With r2SCAN+rVV10, we obtain for BiLiSe₂ (R3̄m) a hydrogenic donor binding energy of 0.7 meV, a donor Bohr radius of 131.2 Å and a static permittivity εs in the screened Coulomb potential of a point charge of 82.6.